- Pb2STe in No. 26: PBEsol average volume per atom 36.3 Å³/atom
- BaCu2GeS4 in No. 23: r2SCAN average Ba Bader charge 1.54 e, average Cu Bader charge 0.43 e, average Ge Bader charge 1.41 e, average S Bader charge -0.95 e